DFT results

CaMo2O4 (I41/amd), +3.6% uniaxial strain along [100], other dimensions held by PBEsol+DMFT => largest paramagnetic-state d-shell local moment at long times 1.936 μB, largest instantaneous d-electron local moment 2.357 μB